First-principles data

Q: What does r²SCAN+rVV10 give for KCeTe2 [#166]?
A: The energy above hull is 0.0 meV/atom, the cohesive energy is 4.24 eV/atom, the density is 4.78 g/cm³ and the formation energy with spin-orbit coupling is -1.659 eV/atom.

Q: What does r²SCAN give for Na6CuCl8 [#139]?
A: The energy above hull is 21 meV/atom, the cohesive energy is 3.19 eV/atom and the density is 2.35 g/cm³.

Q: What does r²SCAN+rVV10 give for Ce3ScO4Br4 [#38]?
A: The energy above hull is 47 meV/atom, the cohesive energy is 6.03 eV/atom and the density is 5.79 g/cm³.